With r²SCAN+rVV10 shifted to the HSE06 gap, we obtain for SnGaRaH (space group P3m1, no. 156) a theoretical absorption onset relative to the band gap of 0.03 eV, an energy at which direct absorption first reaches 10 per micrometre of 1.34 eV, a 589 nm absorption coefficient due to k-conserving transitions of 19 per μm and a maximum theoretical PV efficiency for a 0.5-micrometer-thick absorber (direct absorption only) of 22.4 %.

With r²SCAN+rVV10 shifted to the HSE06 gap, we obtain for Rb3PtO2 (space group Pnnm) a theoretical absorption onset relative to the band gap of 0.06 eV, an energy at which direct absorption first reaches 10 per micrometre of 1.80 eV, a 589 nm absorption coefficient due to k-conserving transitions of 0.78 per μm and a maximum theoretical PV efficiency for a 0.5-micrometer-thick absorber (direct absorption only) of 10.0 %.

With r²SCAN shifted to the HSE06 gap, we obtain for ZrInCoSe3 (space group Cmcm, no. 63) a theoretical absorption onset relative to the band gap of 0.22 eV, an energy at which direct absorption first reaches 10 per micrometre of 1.49 eV, a 589 nm absorption coefficient due to k-conserving transitions of 31 per μm and a maximum theoretical PV efficiency for a 0.5-micrometer-thick absorber (direct absorption only) of 20.3 %.

Calculations on PdCa2O3 (space group Immm, no. 71) with r²SCAN shifted to the HSE06 gap yield a theoretical absorption onset relative to the band gap of 1.42 eV, an energy at which direct absorption first reaches 10 per micrometre of 3.47 eV, a 589 nm absorption coefficient due to k-conserving transitions of 0.00 per μm and a maximum theoretical PV efficiency for a 0.5-micrometer-thick absorber (direct absorption only) of 1.9 %.

With r²SCAN+rVV10 shifted to the HSE06 gap, we obtain for SnIn2Se4 (space group P-42m, no. 111) a theoretical absorption onset relative to the band gap of 0.69 eV, an energy at which direct absorption first reaches 10 per micrometre of 1.86 eV, a 589 nm absorption coefficient due to k-conserving transitions of 35 per μm and a maximum theoretical PV efficiency for a 0.5-micrometer-thick absorber (direct absorption only) of 13.8 %.

Calculations on AlAsSe3 (space group C2/m, no. 12) with r²SCAN+rVV10 shifted to the HSE06 gap yield a theoretical absorption onset relative to the band gap of 0.55 eV, an energy at which direct absorption first reaches 10 per micrometre of 2.88 eV, a 589 nm absorption coefficient due to k-conserving transitions of 1.0 per μm and a maximum theoretical PV efficiency for a 0.5-micrometer-thick absorber (direct absorption only) of 19.0 %.

With r²SCAN shifted to the HSE06 gap, we obtain for ThH2Po (space group Pmmn) a theoretical absorption onset relative to the band gap of 0.57 eV, an energy at which direct absorption first reaches 10 per micrometre of 2.17 eV, a 589 nm absorption coefficient due to k-conserving transitions of 5.7 per μm and a maximum theoretical PV efficiency for a 0.5-micrometer-thick absorber (direct absorption only) of 19.5 %.

With r²SCAN shifted to the HSE06 gap, we obtain for CrGdS3 (space group Pnma, no. 62) a theoretical absorption onset relative to the band gap of 0.69 eV, an energy at which direct absorption first reaches 10 per micrometre of 2.10 eV, a 589 nm absorption coefficient due to k-conserving transitions of 10 per μm and a maximum theoretical PV efficiency for a 0.5-micrometer-thick absorber (direct absorption only) of 17.7 %.

With r²SCAN shifted to the HSE06 gap+SOC, we obtain for LaBi3Se6 (space group P21/m) a theoretical absorption onset relative to the band gap of 0.23 eV, an energy at which direct absorption first reaches 10 per micrometre of 1.63 eV, a 589 nm absorption coefficient due to k-conserving transitions of 25 per μm and a maximum theoretical PV efficiency for a 0.5-micrometer-thick absorber (direct absorption only) of 22.8 %.

With r²SCAN+U shifted to the HSE06 gap, we obtain for Yb2TiB2O6 (space group C2/m, no. 12) a theoretical absorption onset relative to the band gap of 0.16 eV, an energy at which direct absorption first reaches 10 per micrometre of 2.25 eV, a 589 nm absorption coefficient due to k-conserving transitions of 4.1 per μm and a maximum theoretical PV efficiency for a 0.5-micrometer-thick absorber (direct absorption only) of 21.0 %.

With r²SCAN+rVV10 shifted to the HSE06 gap, we obtain for PdLa2Te3 (space group Pnma, no. 62) a theoretical absorption onset relative to the band gap of 0.25 eV, an energy at which direct absorption first reaches 10 per micrometre of 1.42 eV, a 589 nm absorption coefficient due to k-conserving transitions of 19 per μm and a maximum theoretical PV efficiency for a 0.5-micrometer-thick absorber (direct absorption only) of 18.9 %.

Calculations on AgLaBaSe2S (space group Cmcm, no. 63) with r²SCAN+rVV10 shifted to the HSE06 gap yield a theoretical absorption onset relative to the band gap of 0.58 eV, an energy at which direct absorption first reaches 10 per micrometre of 3.52 eV, a 589 nm absorption coefficient due to k-conserving transitions of 0.00 per μm and a maximum theoretical PV efficiency for a 0.5-micrometer-thick absorber (direct absorption only) of 5.1 %.

With r²SCAN shifted to the HSE06 gap, we obtain for CdCr2SeS3 (space group Imm2) a theoretical absorption onset relative to the band gap of 0.47 eV, an energy at which direct absorption first reaches 10 per micrometre of 2.54 eV, a 589 nm absorption coefficient due to k-conserving transitions of 0.60 per μm and a maximum theoretical PV efficiency for a 0.5-micrometer-thick absorber (direct absorption only) of 16.1 %.

With r²SCAN+rVV10 shifted to the HSE06 gap, we obtain for Ba8H2As4O (space group I4/mmm, no. 139) a theoretical absorption onset relative to the band gap of 0.03 eV, an energy at which direct absorption first reaches 10 per micrometre of 2.34 eV, a 589 nm absorption coefficient due to k-conserving transitions of 7.0 per μm and a maximum theoretical PV efficiency for a 0.5-micrometer-thick absorber (direct absorption only) of 31.0 %.

Calculations on wurtz-stannite CdCu2SiS4 with r²SCAN shifted to the HSE06 gap yield a theoretical absorption onset relative to the band gap of 0.17 eV, an energy at which direct absorption first reaches 10 per micrometre of 3.80 eV, a 589 nm absorption coefficient due to k-conserving transitions of 0.00 per μm and a maximum theoretical PV efficiency for a 0.5-micrometer-thick absorber (direct absorption only) of 11.9 %.

With r²SCAN+rVV10 shifted to the HSE06 gap, we obtain for InLiNa2Sb2 (space group Ibam, no. 72) a theoretical absorption onset relative to the band gap of 1.09 eV, an energy at which direct absorption first reaches 10 per micrometre of 1.84 eV, a 589 nm absorption coefficient due to k-conserving transitions of 23 per μm and a maximum theoretical PV efficiency for a 0.5-micrometer-thick absorber (direct absorption only) of 5.2 %.

With r²SCAN+rVV10 shifted to the HSE06 gap, we obtain for Sr3Pa2MgP6 (space group C2/m) a theoretical absorption onset relative to the band gap of 0.20 eV, an energy at which direct absorption first reaches 10 per micrometre of 1.84 eV, a 589 nm absorption coefficient due to k-conserving transitions of 34 per μm and a maximum theoretical PV efficiency for a 0.5-micrometer-thick absorber (direct absorption only) of 25.9 %.

Calculations on indium(III) sulfide (space group Cmc2_1, no. 36) with r²SCAN+rVV10 shifted to the HSE06 gap yield a theoretical absorption onset relative to the band gap of 0.21 eV, an energy at which direct absorption first reaches 10 per micrometre of 3.62 eV, a 589 nm absorption coefficient due to k-conserving transitions of 0.00 per μm and a maximum theoretical PV efficiency for a 0.5-micrometer-thick absorber (direct absorption only) of 12.4 %.

With r²SCAN shifted to the HSE06 gap, we obtain for AgCaGe2O6 (space group C2/c, no. 15) a theoretical absorption onset relative to the band gap of 0.10 eV, an energy at which direct absorption first reaches 10 per micrometre of 2.50 eV, a 589 nm absorption coefficient due to k-conserving transitions of 0.69 per μm and a maximum theoretical PV efficiency for a 0.5-micrometer-thick absorber (direct absorption only) of 16.7 %.

With r²SCAN+rVV10 shifted to the HSE06 gap, we obtain for BaLaInSe4 (space group P21/m) a theoretical absorption onset relative to the band gap of 0.85 eV, an energy at which direct absorption first reaches 10 per micrometre of 3.27 eV, a 589 nm absorption coefficient due to k-conserving transitions of 0.00 per μm and a maximum theoretical PV efficiency for a 0.5-micrometer-thick absorber (direct absorption only) of 6.5 %.

Calculations on Sr5SiSb2 (space group Pnma, no. 62) with r²SCAN+rVV10 shifted to the HSE06 gap yield a theoretical absorption onset relative to the band gap of 0.19 eV, an energy at which direct absorption first reaches 10 per micrometre of 1.53 eV, a 589 nm absorption coefficient due to k-conserving transitions of 28 per μm and a maximum theoretical PV efficiency for a 0.5-micrometer-thick absorber (direct absorption only) of 26.0 %.

With r²SCAN+rVV10 shifted to the HSE06 gap, we obtain for CuCeBaS3 (space group Cmcm, no. 63) a theoretical absorption onset relative to the band gap of 0.85 eV, an energy at which direct absorption first reaches 10 per micrometre of 4.69 eV, a 589 nm absorption coefficient due to k-conserving transitions of 0.00 per μm and a maximum theoretical PV efficiency for a 0.5-micrometer-thick absorber (direct absorption only) of 8.2 %.

Calculations on PtSeS (space group R-3m, no. 166) with r²SCAN+rVV10 shifted to the HSE06 gap yield a theoretical absorption onset relative to the band gap of 0.67 eV, an energy at which direct absorption first reaches 10 per micrometre of 1.65 eV, a 589 nm absorption coefficient due to k-conserving transitions of 40 per μm and a maximum theoretical PV efficiency for a 0.5-micrometer-thick absorber (direct absorption only) of 13.0 %.

Calculations on ordered chalcopyrite zinc tin phosphide with r²SCAN shifted to the HSE06 gap yield a theoretical absorption onset relative to the band gap of 0.04 eV, an energy at which direct absorption first reaches 10 per micrometre of 2.57 eV, a 589 nm absorption coefficient due to k-conserving transitions of 3.9 per μm and a maximum theoretical PV efficiency for a 0.5-micrometer-thick absorber (direct absorption only) of 27.1 %.

With r²SCAN+rVV10 shifted to the HSE06 gap, we obtain for PtLaI (space group P-3m1, no. 164) a theoretical absorption onset relative to the band gap of 0.15 eV, an energy at which direct absorption first reaches 10 per micrometre of 1.58 eV, a 589 nm absorption coefficient due to k-conserving transitions of 50 per μm and a maximum theoretical PV efficiency for a 0.5-micrometer-thick absorber (direct absorption only) of 27.8 %.

With r²SCAN+U shifted to the HSE06 gap, we obtain for Mn(PO4)F (space group P21/c) a theoretical absorption onset relative to the band gap of 0.17 eV, an energy at which direct absorption first reaches 10 per micrometre of 3.14 eV, a 589 nm absorption coefficient due to k-conserving transitions of 0.00 per μm and a maximum theoretical PV efficiency for a 0.5-micrometer-thick absorber (direct absorption only) of 11.0 %.

With r²SCAN shifted to the HSE06 gap, we obtain for ZrRaN2 (space group P4/nmm, no. 129) a theoretical absorption onset relative to the band gap of 0.14 eV, an energy at which direct absorption first reaches 10 per micrometre of 3.28 eV, a 589 nm absorption coefficient due to k-conserving transitions of 3.0 per μm and a maximum theoretical PV efficiency for a 0.5-micrometer-thick absorber (direct absorption only) of 19.8 %.

With r²SCAN+U shifted to the HSE06 gap, we obtain for V4O3F9 (space group P1) a theoretical absorption onset relative to the band gap of 0.16 eV, an energy at which direct absorption first reaches 10 per micrometre of 2.92 eV, a 589 nm absorption coefficient due to k-conserving transitions of 0.00 per μm and a maximum theoretical PV efficiency for a 0.5-micrometer-thick absorber (direct absorption only) of 7.2 %.

With r²SCAN shifted to the HSE06 gap, we obtain for PdEu2H4 (space group Pnma, no. 62) a theoretical absorption onset relative to the band gap of 0.26 eV, an energy at which direct absorption first reaches 10 per micrometre of 2.01 eV, a 589 nm absorption coefficient due to k-conserving transitions of 19 per μm and a maximum theoretical PV efficiency for a 0.5-micrometer-thick absorber (direct absorption only) of 20.8 %.

With r²SCAN+rVV10 shifted to the HSE06 gap, we obtain for CrAlSe3 (space group P2_1/m, no. 11) a theoretical absorption onset relative to the band gap of 0.29 eV, an energy at which direct absorption first reaches 10 per micrometre of 2.43 eV, a 589 nm absorption coefficient due to k-conserving transitions of 1.3 per μm and a maximum theoretical PV efficiency for a 0.5-micrometer-thick absorber (direct absorption only) of 18.7 %.

With r²SCAN shifted to the HSE06 gap+SOC, we obtain for PbAtBr2 (space group C2/m, no. 12) a theoretical absorption onset relative to the band gap of 0.08 eV and an energy at which direct absorption first reaches 10 per micrometre of 2.87 eV.

Calculations on yttrium oxytelluride (space group I4/mmm, no. 139) with r²SCAN shifted to the HSE06 gap yield a theoretical absorption onset relative to the band gap of 1.38 eV, an energy at which direct absorption first reaches 10 per micrometre of 3.21 eV, a 589 nm absorption coefficient due to k-conserving transitions of 0.00 per μm and a maximum theoretical PV efficiency for a 0.5-micrometer-thick absorber (direct absorption only) of 2.0 %.